Calculated properties

When CdPb2I6 [C2/m, monoclinic] is calculated with r2SCAN+rVV10, the lowest optical phonon at the zone centre (negative if imaginary) is 15.70 cm⁻¹. When Ti3NbCN3 [P4/mmm] is calculated with SevenNet-l3i5 (machine-learned potential), the lowest optical phonon at the zone centre (negative if imaginary) is 161.1 cm⁻¹. When Mg4Se3O [P-43m] is calculated with LDA, the lowest optical phonon at the zone centre (negative if imaginary) is 76.49 cm⁻¹. We ran PBEsol on VPdGa2 [P4/mmm, tetragonal] and found that its lowest optical phonon at the zone centre (negative if imaginary) is 98.24 cm⁻¹. When Ti4NbV3Si4 [I-42m, tetragonal] is calculated with r2SCAN, the lowest optical phonon at the zone centre (negative if imaginary) is 128.6 cm⁻¹. When Nb2GaC (niobium gallium carbide) [R3m, rhombohedral] is calculated with PET-OMat-S (machine-learned potential), the lowest optical phonon at the zone centre (negative if imaginary) is 118.3 cm⁻¹. We ran r2SCAN+D3(BJ) on LiZn2ScO4 [I-42m, tetragonal] (with the lattice vectors of LiZn2AlO4) and found that its lowest optical phonon at the zone centre (negative if imaginary) is 147.4 cm⁻¹, its mean electronic relative permittivity is 3.724, its long-wavelength refractive index (mean over directions) is 1.930 and its birefringence (extraordinary less ordinary index) is 0.010. When Zr2P2O [C2/m] is calculated with PBEsol, the lowest optical phonon at the zone centre (negative if imaginary) is 103.5 cm⁻¹. We ran r2SCAN on Na4H2ClBr [P2/m, monoclinic] (under 6 GPa pressure) and found that its lowest optical phonon at the zone centre (negative if imaginary) is 71.29 cm⁻¹. When Ge2S2SeTe [P3m1, trigonal] (with the lattice vectors of Sn2S2SeTe) is calculated with rVV10, the lowest optical phonon at the zone centre (negative if imaginary) is -38.60 cm⁻¹. We ran PBEsol on In3GaTe6 [R3, rhombohedral] and found that its lowest optical phonon at the zone centre (negative if imaginary) is 30.11 cm⁻¹. We ran HSE06 on BaZnGa [P-6m2, hexagonal] and found that its lowest optical phonon at the zone centre (negative if imaginary) is 75.87 cm⁻¹. When AlGaPBi [Cc, monoclinic] is calculated with MACE-MPA-0 (machine-learned potential), the lowest optical phonon at the zone centre (negative if imaginary) is 60.39 cm⁻¹. When Cu2SnS3 (dicopper tin trisulfide) [Imm2, orthorhombic] is calculated with HSE06, the lowest optical phonon at the zone centre (negative if imaginary) is 65.06 cm⁻¹. When Ga2PAs [P3m1] (+2.25% shear strain between [11-20] and [1-100]) is calculated with r2SCAN, the lowest optical phonon at the zone centre (negative if imaginary) is 42.80 cm⁻¹. We ran BEEF-vdW on Au3Zn [P4/mmm, tetragonal] and found that its lowest optical phonon at the zone centre (negative if imaginary) is 55.68 cm⁻¹. When Ti3O [R-3c] (on the lattice of Zr3O) is calculated with r2SCAN, the lowest optical phonon at the zone centre (negative if imaginary) is 71.88 cm⁻¹. When Ti2Ni3Al [P4/mmm, tetragonal] is calculated with PET-OMat-S (machine-learned potential), the lowest optical phonon at the zone centre (negative if imaginary) is 58.70 cm⁻¹. When Ag3HgSe2 [R32, rhombohedral] is calculated with SevenNet-l3i5 (machine-learned potential) (remark: doubtful: it relaxed to a cell whose proportions differ from the given one's by over 8%), the lowest optical phonon at the zone centre (negative if imaginary) is 30.01 cm⁻¹. When Ga5BP6 [Pmm2, orthorhombic] is calculated with PET-OMAD-S+D3(BJ) (machine-learned potential), the lowest optical phonon at the zone centre (negative if imaginary) is 68.82 cm⁻¹, the mean lattice thermal conductivity at 300 K is 33.93 W/(m K) and the mean lattice thermal conductivity at 300 K with a single isotope of each element is 35.19 W/(m K). We ran PBEsol on Hf3S [R-3c, rhombohedral] and found that its lowest optical phonon at the zone centre (negative if imaginary) is 55.48 cm⁻¹. When Pb2SnSe2Te [P-3m1, trigonal] (biaxial ε∥ = +3%, (10-10) plane) is calculated with rev-vdW-DF2, the lowest optical phonon at the zone centre (negative if imaginary) is -49.25 cm⁻¹. We ran HSE06 on Sr2PtCuAs2 [P-6m2] and found that its lowest optical phonon at the zone centre (negative if imaginary) is 62.50 cm⁻¹. We ran HSE06 on Ni2AgCuIn2 [P-6m2] and found that its lowest optical phonon at the zone centre (negative if imaginary) is -66.79 cm⁻¹.